First-principles data

* UIrSi [Pnma]: r²SCAN bulk modulus 161 GPa
* PtSiS [P213, cubic]: r2SCAN shifted to the HSE06 gap refractive index at long wavelengths 3.67, electronic permittivity 13.5, refractive index at 589 nm 4.44, onset of direct absorption at 1 per μm 2.21 eV, theoretical onset above band gap 0.26 eV, onset of direct absorption at 10 per μm 2.48 eV
* Pt2B [P21/c, monoclinic]: r²SCAN elastic constant (C11) 445 GPa, elastic constant (C12) 148 GPa, elastic constant (C13) 141 GPa, elastic constant (C22) 390 GPa, elastic constant (C23) 155 GPa, elastic constant (C33) 489 GPa
* MgYNi2P2 [P-3m1, trigonal]: WC density of states within about 0.2 eV of the Fermi level 0.403 states/eV per atom
* Y3MnAlS7 [P63, hexagonal]: r²SCAN energy above hull 12 meV/atom, cohesive energy 5.27 eV/atom, density 3.81 g/cm³
* LaYO3(110) on a Cs2PtC2(10-10) substrate: r2SCAN+rVV10 work of separation 0.66 J/m², shortest distance across 2.84 Å, interface dipole 0.89 eV
* Co2Ir [Immm, orthorhombic]: r²SCAN field gradient Vzz (Co) -1.82 ×10²¹ V/m², quadrupole coupling size (Co) 18.5 MHz, highest NQR line (Co) 3.94 MHz
* In2AlN3 [Cmc21, orthorhombic], point defect Sn_In: HSE06 transition level above valence band (+1/0) 2.04 eV, transition level below conduction band (+1/0) 0.02 eV
* Tl2CeAs2O6 [C2/m, monoclinic]: r2SCAN+rVV10 effective density of valence states at 300 K 3.2e+19 per cm³, distance to the next valence band 1.14 eV
* Nb2Mn [I4/mcm]: WC density of states within about 0.4 eV of the Fermi level 1.337 states/eV per atom, spin polarisation near the Fermi level 0.59 %, largest spin moment on one atom 0.953 μB
* E-type gadolinium pyrosilicate [Pnma, orthorhombic], at T = 300 K: r²SCAN lattice thermal conductivity 4.8 W/(m K), isotopically pure lattice thermal conductivity 4.8 W/(m K), lattice thermal conductivity in 100 nm grains 3.0 W/(m K), lattice thermal diffusivity 2.2 mm²/s, isochoric heat capacity 2.18 MJ/(m³ K), heat capacity weighted anharmonic linewidth percent of frequency 1.8
* WMoTe2Se2 [P-6m2]: r2SCAN+rVV10 electron mass (in the ab plane) 0.47 m_e
* Rh2CuSn [P4/mmm, tetragonal]: PBEsol elastic Debye temperature 333.2 K
* BiSc(PO4)2 [P-3m1, trigonal]: r²SCAN mean electron effective mass 2.00 m_e
* FrRbNaSb [P-3m1, trigonal]: PBEsol (remark: doubtful: the gap is so narrow that the bands may be inverted) hole mass (harmonic mean over directions) 0.813 m_e
* Rb2Li2PdO4 [C2/m, monoclinic]: r2SCAN shifted to the HSE06 gap refractive index at long wavelengths 2.17, electronic permittivity 4.70, refractive index at 589 nm 2.31, birefringence at long wavelengths 0.267, birefringence at 589 nm 0.338, onset of direct absorption at 1 per μm 2.73 eV
* In2SnSe [I-42d, tetragonal]: HSE06 theoretical band gap 0.1 eV
* YScRh4Ga2 [P4/mmm]: r²SCAN reflectance (450 nm) 46 %, reflectance (550 nm) 39 %, reflectance (633 nm) 58 %, reflectance (650 nm) 59 %
* BaMg3(CO3)4 [R32, rhombohedral]: r²SCAN elastic constant (C11) 195 GPa, elastic constant (C12) 89.3 GPa, elastic constant (C13) 63.7 GPa, elastic constant (C33) 111 GPa, elastic constant (C44) 38.1 GPa, elastic constant (C14) 16.4 GPa
* Ba2Ru2Ge2N [C2/m]: r²SCAN colour CIELAB (L*) 70, colour CIELAB (a*) 3, colour CIELAB (b*) -2, colour CIELAB (C*) 4
* RbI(110)/Y2O3(110) heterostructure: r2SCAN+rVV10 with HSE06 band edges valence offset (film less substrate) 0.193 eV, conduction offset (film less substrate) -0.880 eV
* La3Ag2In4 (0 1 0) surface [C2/m, monoclinic], La3Ag2In4-terminated, with La3Ag2In4 beneath: r²SCAN surface energy 1.0 J/m2
* Ce3BeCrS7 (10-10) surface [P63, hexagonal], terminated by a half layer of Cr, with S, S and CeS beneath and, on the other side, terminated by a half layer of Cr, with S, S and S beneath: r²SCAN mean surface energy 0.98 J/m², mean tensile surface stress averaged over directions 0.3 N/m
* MgCd3Te4 [Amm2, orthorhombic], point defect Cr_Mg: r2SCAN+rVV10 with HSE06 band edges unpaired electrons (charge +1) 3, unpaired electrons (charge 0) 4, unpaired electrons (charge -1) 5
* Sr4BiO7 [P21]: HSE06 electronic permittivity 3.67, refractive index 1.92, birefringence 0.076, reflectance below the gap 0.099, electronic polarisability 21.8 Å³ per formula unit
* IrBi4 [R-3m]: r2SCAN+rVV10 bulk modulus 30 GPa
* Ca2Ta2O7(110) on an Au2O3(010) substrate: r2SCAN+rVV10 work of separation 1.50 J/m², shortest distance across 1.98 Å, interface dipole -0.58 eV
* lead titanate [R-3, rhombohedral]: r2SCAN+rVV10 rms displacement along one axis at 0 K (Pb) 0.034 Å, rms displacement along one axis at 0 K (Ti) 0.044 Å, rms displacement along one axis at 0 K (O) 0.059 Å
* Ag(111) on Ti-ended PbTiO3(100) (tetragonal perovskite structure): r2SCAN+rVV10 with HSE06 band edges electron barrier 0.86 eV
* PtTe [R-3m, rhombohedral]: r2SCAN+rVV10 electrons per atom (filled shells, Pt 5d) 8.9, band centre from the Fermi level (filled shells, Pt 5d) -3.46 eV, electrons per atom (filled shells, Te 5s) 1.9, band centre from the Fermi level (filled shells, Te 5s) -11.68 eV, electrons per atom (filled shells, Te 5p) 4.0, band centre from the Fermi level (filled shells, Te 5p) -3.51 eV
* Ba5Mg2 [Ibam]: r²SCAN log moment slope with log volume 0.47
* MgAuIn (1 1 0) surface [F-43m, cubic], 11.4 Å thick: r²SCAN (remark: doubtful) density of states within about 0.2 eV of the Fermi level 0.434 states/eV per atom